Computed values

## MgInCrO4 (P4122, tetragonal)
r2SCAN+U results
Mg c-axis RMS displacement at 298 K: 0.072 Å
r.m.s. amplitude of thermal vibration of Mg transverse to the c-axis at T = 298 K: 0.071 Å
In c-axis RMS displacement at 298 K: 0.066 Å
r.m.s. amplitude of thermal vibration of In transverse to the c-axis at T = 298 K: 0.064 Å
Cr c-axis RMS displacement at 298 K: 0.058 Å
r.m.s. amplitude of thermal vibration of Cr transverse to the c-axis at T = 298 K: 0.058 Å

## Hf2ON2 (P1, triclinic)
r2SCAN shifted to the HSE06 gap results
refractive index at 589 nm at 14° to the c axis: 2.57
principal refractive index at 589 nm (19° from a): 2.58
refractive index n at 47° from [010] (λ = 589 nm): 2.59

## Ca2MnTaO6 (P21/m, monoclinic)
r²SCAN results
E_f: -3.03 eV per atom

## Pb2OClF (Cmme, orthorhombic)
r²SCAN results
NN Pb–O separation: 2.32 Å
NN Pb–F separation: 2.52 Å
NN Pb–Cl separation: 3.14 Å